First-principles data

1. CsCd(NO2)3 (R3), hole transport: HSE06 + spin-orbit coupling peak τ-scaled power factor σS²/τ at 300 K 25 ×10¹⁰ W/(m K² s), peak τ-scaled power factor σS²/τ at 600 K 44 ×10¹⁰ W/(m K² s), peak τ-scaled power factor σS²/τ at 900 K 58 ×10¹⁰ W/(m K² s)
2. ZnInGaTe2Se2 (P1), hole transport: HSE06 + spin-orbit coupling peak τ-scaled power factor σS²/τ at 300 K 7.1 ×10¹⁰ W/(m K² s), peak τ-scaled power factor σS²/τ at 600 K 23 ×10¹⁰ W/(m K² s), peak τ-scaled power factor σS²/τ at 900 K 38 ×10¹⁰ W/(m K² s)